DFT results

compound & symmetry & system & functional & remark & result \\
\hline
Zr4Pt2N & Fd-3m & - & DFT-r2SCAN & - & electronic density of states at the Fermi level N(E_F) 0.20 per eV per atom \\
IrTmGe & Pnma, orthorhombic & - & DFT-r2SCAN & - & PDOS(E_F) of thulium 5d orbitals per eV per atom of Tm 0.31; PDOS(E_F) of iridium 5d orbitals per eV per atom of Ir 0.28; PDOS(E_F) of germanium 4s orbitals per eV per atom of Ge 0.025; PDOS(E_F) of germanium 4p orbitals per eV per atom of Ge 0.19 \\
SrPd2Si & Pmmn & - & DFT-r2SCAN & - & calculated electronic band gap 0.00 eV \\
Lu2MnO3CN2 & P-6m2, hexagonal & - & r2SCAN+rVV10 & - & enthalpy of formation -2.24 eV/atom \\
La2TeS2 & P-3m1, trigonal & - & DFT-r2SCAN & - & V/N 30.5 Å3/atom \\
a-InGaZnO (atomic ratio In:Ga:Zn:O = 14.3:14.3:14.3:57.1) & - & gold replacing indium, site-averaged & DFT-HSE06 & this method missed its lab check; a learned potential made the glass; only 2 of 6 sites gave a value & unrelaxed charge transition level from E_VBM, 0 → +1 in the 0 geometry -0.06 eV; vertical charge transition level below the CBM, charge 0 to +1 2.76 eV; unrelaxed charge transition level from E_VBM, 0 → -1 in the 0 geometry 3.48 eV; vertical charge transition level below the CBM, charge 0 to -1 -0.92 eV \\
NaCd2GaSe2S2 & Fmm2 & - & rev-vdW-DF2 & - & electron effective mass 0.14 m0 \\
natisite-type TiNa2GeO5 & - & - & DFT-HSE06 & - & calculated direct gap E_g^dir 5.51 eV; bandgap calculated with spin–orbit coupling (SOC) 5.33 eV \\
Al5CuRhLa & Imm2, orthorhombic & - & DFT-r2SCAN & - & real relative permittivity (n² − k²) at 633 nm -0.03; optical dielectric constant (imaginary part, 633 nm) 24 \\
La3CoSb & Pm-3m & - & DFT-HSE06 & - & lowest zone-centre optic mode frequency (negative when imaginary) 64.67 cm⁻¹ \\
AlPd4Ni & Cmmm, orthorhombic & - & DFT-r2SCAN & - & highest spin moment in any atom-centred sphere 0.89 Bohr magnetons \\
NbSnS2 & P-6m2, hexagonal & - & DFT-r2SCAN & - & principal component of the electric field gradient at the sulfur site -0.32 ×10²¹ V/m²; EFG asymmetry parameter η at the S site 0.00; size of the S NMR quadrupolar coupling C_Q 0.532 MHz; highest pure quadrupole resonance frequency of sulfur 0.266 MHz \\
Zn2Hg4S3Se3 & P3m1, trigonal & - & GAM & - & enthalpy of formation -0.17 eV/atom \\
Sr6Mn5O15 & R32 & - & r2SCAN+U and HSE06 & - & maximum longitudinal piezoelectric stress coefficient 0.18 C m⁻²; largest longitudinal piezoelectric modulus d 1.6 pC/N; largest piezoelectric shear constant d 3.4 pC/N; magnitude of the hydrostatic piezoelectric strain constant 0.0 pC/N; maximum longitudinal g coefficient 12.1 mV m/N; maximum thickness-mode electromechanical coupling coefficient k_t² 0.1 % \\
Al8Fe4La & I4/mmm, tetragonal & - & DFT-r2SCAN & - & orientationally averaged coefficient of linear thermal expansion α_L at 300 K from fully quasiharmonic r²SCAN calculations 12.2 ppm/K; degree of cancellation of the positive thermal expansivity contribution by negative-γ phonon modes at T = 300 K (r2SCAN meta-GGA) 0.00 % \\
ZrAs/6H-SiC(0001) interface & - & - & DFT-r2SCAN & - & interfacial energy per unit area (γ_int) 1.99 J m-2 \\
NiLaAsH (101) surface & P4/nmm, tetragonal & no spin & DFT-r2SCAN & - & work function Φ 4.00 eV \\
MgHfO3 (magnesium hafnate) & R-3, rhombohedral & - & DFT-r2SCAN & - & K/μ 1.95; v_l 6.10 km s⁻¹; shear wave velocity 3.37 km s⁻¹; mean sound velocity v_m 3.75 km s⁻¹; θ_D 495 K; κ_min 1.4 W/m·K \\
Ba2H3Br & P-3m1, trigonal & +4.5% shear strain between [11-20] and [1-100] & r2SCAN+D4 & - & lowest zone-centre optic mode frequency (negative when imaginary) 68.56 cm⁻¹; ε_∞ (isotropic average) 3.956; isotropically averaged refractive index n(λ → ∞) 1.989 \\
TiSi2O6 & C2/c & holes & r2SCAN + SOC & - & thermoelectric power at 600 K and a carrier density of 1e+18 cm⁻³ 750 μV/K; thermoelectric power at 600 K and a carrier density of 1e+19 cm⁻³ 552 μV/K; thermoelectric power at 600 K and a carrier density of 1e+20 cm⁻³ 354 μV/K; thermoelectric power at 600 K and a carrier density of 1e+21 cm⁻³ 161 μV/K \\
Mg2CrGa3 & Cmcm & - & DFT-r2SCAN & - & ω_p 3.54 eV; rms electron group velocity at E_F 5.67 ×10⁵ m/s; ρ_0λ product 23.7 ×10⁻¹⁶ Ω m²; minimum unscreened plasma frequency 1.59 eV; maximum plasma frequency 4.73 eV; ρλ product along the best axis 14.3 ×10⁻¹⁶ Ω m² \\
Pt3YSb & I4mm, tetragonal & - & DFT-r2SCAN & - & enthalpy of formation -0.83 eV/atom \\
crystalline Ir3Ti on top of a-Al2O3 & - & - & r2SCAN with HSE06 band edges & a learned potential made the glass; doubtful & hole injection barrier 3.696 eV \\
AgTe2O6 & P-31m, trigonal & - & DFT-r2SCAN & - & electronic density of states N(E_F) with SO coupling 0.16 per eV per atom \\
Ga2Se2S & I41md, tetragonal & - & DFT-r2SCAN & - & calculated electronic band gap 2.31 eV \\
AgTl3Na3Cl8 & C2/m, monoclinic & - & r2SCAN+rVV10 & - & shortest Ag–Cl bond length 2.46 angstrom; shortest Na–Cl bond length 2.76 angstrom; shortest Tl–Cl bond length 3.14 angstrom \\
CrFe2ZnN & P4/mmm & - & PBEsol+DMFT & - & largest long-lived d-shell local moment in the paramagnetic state 1.251 Bohr magnetons; maximum equal-time d-shell moment 2.360 Bohr magnetons; quasiparticle mass enhancement 2.870 \\
CsKAl2Pb2 & P4mm & on the lattice of CsKIn2Pb2 & DFT-HSE06 & - & calculated electronic band gap 0.00 eV \\
HfZrS4 & - & neutral Zr vacancy in a sheet, 24-atom cell, from the pure elements & MS0 & doubtful: it includes the strain energy of another functional's geometry & ΔE_f 7.48 eV \\
C18H30CoN8O10 & P-1 & - & r2SCAN+rVV10 shifted to the HSE06 gap & - & principal refractive index at 589 nm (axis inclined 14° to c) 1.51; refractive index at 589 nm in a direction 16° from the b axis 1.72; refractive index at 589 nm for light polarized at 29° to a 1.98 \\
LaYAu2Ga2 & P-3m1 & - & DFT-r2SCAN & - & principal component of the electric field gradient at the gallium site 10.2 ×10²¹ V/m²; EFG asymmetry parameter η at the Ga site 0.00; size of the Ga NMR quadrupolar coupling C_Q 42.0 MHz; highest pure quadrupole resonance frequency of gallium 21.0 MHz \\
Cs2I4O11 & P21/c & interstitial Cs, in equilibrium with the phases into which the crystal would decompose & r2SCAN with HSE06 band edges & further charges may be stable & formation energy in the +1 charge state with the Fermi level at the valence band maximum 0.61 eV \\